According to DFT (r2SCAN), the Nb-Fe-Al compound Nb2Fe3Al (P6_3/mmc) has a total magnetic moment per formula unit of 0.00 μB.
At the DFT (r2SCAN) level, the platinum gold zirconium oxide PtAu2ZrO5 (P-1) (remark: the magnetic order is undecided) shows a total magnetic moment per formula unit of 0.19 μB.
At the r2SCAN+rVV10 level, Ba2 O6 Te1 Zn1 (C2/m) shows a total magnetic moment per formula unit of 0.00 μB.
At the HSE06+D3 level, Al1 Cd1 Sb1 Se1 (R3m) shows a total magnetic moment per formula unit of 0.00 μB.
According to r2SCAN+rVV10, Si2B3O4S3 (C2/m) has a total magnetic moment per formula unit of 0.00 μB.
At the hybrid DFT (HSE06) level, B2 Cd1 O4 (P6_3) shows a total magnetic moment per formula unit of 0.00 μB.
At the DFT (r2SCAN) level, AgCuSb2Se4 (P21/c) shows a total magnetic moment per formula unit of 0.00 μB.
At the r2SCAN+rVV10 level, Ag1 In1 Se1 Te1 (Cc) shows a total magnetic moment per formula unit of 0.00 μB.
At the v2-sregTM level, Fe4Pd6ZnAg (I4/mmm) (remark: another spin order may be lower) shows a total magnetic moment per formula unit of 13.78 μB.
According to GAM, the Zr-Ir-Co compound Zr3IrCo2 (P-3m1) (remark: another spin order may be lower) has a total magnetic moment per formula unit of 2.68 μB.
According to DFT (r2SCAN), the Ag-Ga compound AgGa (Pnma) has a total magnetic moment per formula unit of 0.00 μB.
At the r2SCAN+rVV10 level, the lanthanum copper bismuth antimonide La3Cu3Bi2Sb2 (I2_13) shows a total magnetic moment per formula unit of 0.00 μB.
At the BEEF-vdW level, orthorhombic YFeO3 (Pnma) (remark: in its own antiferromagnetic order) shows a total magnetic moment per formula unit of 0.00 μB.
At the DFT (r2SCAN) level, Be1 C2 Si2 (P3m1) shows a total magnetic moment per formula unit of 0.00 μB.
At the r2SCAN+D4 level, monoclinic N2O4 shows a total magnetic moment per formula unit of 0.00 μB.
According to DFT (r2SCAN), the strontium copper zirconium selenide Sr2Cu2ZrSe5 (C2/m) has a total magnetic moment per formula unit of 0.00 μB.